ordered Cd₀.₅Zn₀.₅Te₀.₅Se₀.₅ (Cc) / r2SCAN+rVV10 and r2SCAN / square of the largest thickness-shear coupling factor k: 0.4 % / maximum e31,f: 0.10 C m⁻² / energy harvesting figure of merit in the optimum orientation: 0.11 GPa
Co₃CuMg₂O₈ (R3m) / r2SCAN+U and HSE06 / square of the largest thickness-shear coupling factor k: 0.3 % / maximum e31,f: 0.18 C m⁻² / energy harvesting figure of merit in the optimum orientation: 0.27 GPa
Ba₂F₅O₈Si₂Y₃ (Pba2) / r2SCAN meta-GGA / square of the largest thickness-shear coupling factor k: 3.9 % / maximum e31,f: 0.68 C m⁻² / energy harvesting figure of merit in the optimum orientation: 5.5 GPa
BeCrNd₃S₇ (P6₃) / r2SCAN and HSE06 / square of the largest thickness-shear coupling factor k: 4.2 % / maximum e31,f: 0.55 C m⁻² / energy harvesting figure of merit in the optimum orientation: 2.3 GPa
ordered Cu₃Ta₀.₅Nb₀.₅Te₄ (P4̄m2) / r2SCAN+rVV10 and r2SCAN / square of the largest thickness-shear coupling factor k: 0.4 % / maximum e31,f: 0.10 C m⁻² / energy harvesting figure of merit in the optimum orientation: 0.12 GPa
AlCrLa₃S₇ (P2₁) / r2SCAN and PBEsol+U / square of the largest thickness-shear coupling factor k: 8.8 % / maximum e31,f: 1.11 C m⁻² / energy harvesting figure of merit in the optimum orientation: 5.3 GPa
Zn3CoFe8O16 (P-4m2) / r2SCAN+U and HSE06 / square of the largest thickness-shear coupling factor k: 0.0 % / maximum e31,f: 0.02 C m⁻² / energy harvesting figure of merit in the optimum orientation: 0 GPa
stannite CuZn2GaSe4 (I-42m) / r2SCAN meta-GGA / square of the largest thickness-shear coupling factor k: 0.0 % / maximum e31,f: 0.01 C m⁻² / energy harvesting figure of merit in the optimum orientation: 0 GPa
rubidium chlorate (RbClO₃) (R3m) / r2SCAN meta-GGA / square of the largest thickness-shear coupling factor k: 6.7 % / maximum e31,f: 0.17 C m⁻² / energy harvesting figure of merit in the optimum orientation: 0.55 GPa
cubic zirconium oxysulfide / r2SCAN meta-GGA / square of the largest thickness-shear coupling factor k: 3.4 % / maximum e31,f: 0.67 C m⁻² / energy harvesting figure of merit in the optimum orientation: 3.0 GPa
InAl2N3 (Cc) / r2SCAN meta-GGA / square of the largest thickness-shear coupling factor k: 2.7 % / maximum e31,f: 0.61 C m⁻² / energy harvesting figure of merit in the optimum orientation: 4.4 GPa